Computed values

Cd1 In1 Sb1 Te1 (11-20) surface (R3m, no. 160), terminated by Cd1 In1 Sb1 Te1 over Cd1 In1 Sb1 Te1, from the bulk band edges
functional: r²SCAN+rVV10
CBM depth below vacuum: 4.48 eV

Cl3 Nb1 O1 (P-42_1m, no. 113)
functional: r²SCAN+rVV10 shifted to the HSE06 gap
refractive index for 589 nm light polarised normal to the c axis: 2.19
real part of the refractive index for E ∥ c at 589 nm: 2.11

Ca2 Ni3 Rh1 Sn4 (P-4m2, no. 115)
functional: DFT-r2SCAN
average net Bader charge per Ca atom: 1.42 e
average net Bader charge per Ni atom: -0.59 e
average net Bader charge per Rh atom: -0.88 e
average net Bader charge per Sn atom: -0.05 e

Ba2BiInS5 (Cmc21), at 600 K
functional: r²SCAN+rVV10
phononic part of the thermal conductivity for heat flow along the crystallographic a axis: 1.4 W/mK
κL,b: 0.60 W/mK
c-axis phonon thermal conductivity kph: 0.65 W/mK

Cd1 Te2 Zn1 (P-4m2, no. 115), under uniaxial strain of +1.5% in the [110] direction
functional: bond-order (force field)
volume: 30.7 Å3/atom

Cu1 Te2 Zn1 (11-20) surface (P3m1, no. 156), slab thickness = 6.2 Å
functional: DFT-HSE06
remark: doubtful: it includes the strain energy of another functional's geometry
surface energy γ: 0.33 J m-2

Pd1 Zn3 (Cmcm, no. 63)
functional: DFT-PBEsol
DOS within ~0.2 eV of EF: 0.318 states/eV per atom

ZrS (P4/nmm)
functional: DFT-r2SCAN
remark: doubtful
mean Fermi velocity ⟨vF⟩: 4.749 10⁵ m/s

Mg1 Pd1 Sn1 (F-43m, no. 216)
functional: DFT-r2SCAN
average net Bader charge per Mg atom: 1.57 e
average net Bader charge per Pd atom: -1.55 e
average net Bader charge per Sn atom: -0.03 e

F2 Ni1 Pd1 (R-3m, no. 166)
functional: r²SCAN+U+rVV10
imaginary part of the interband dielectric function at 0.5 eV: 31
imaginary part of the interband dielectric function at 0.75 eV: 22
imaginary part of the interband dielectric function at 1 eV: 7.2
imaginary part of the interband dielectric function at 1.25 eV: 4.7
imaginary part of the interband dielectric function at 1.5 eV: 6.8
imaginary part of the interband dielectric function at 2 eV: 4.1

Ge1 In2 Te1 (I-42d, no. 122)
functional: DFT-r2SCAN
mass density: 5.45 g/cm^3
energy relative to the most stable decomposition products: -12 meV atom⁻¹
cohesion energy: 2.98 eV atom⁻¹

L10 NiPt (P4/mmm)
functional: DFT-HSE06
remark: without LO-TO splitting
highest phonon wavenumber at q = 0 (without LO–TO splitting): 224 1/cm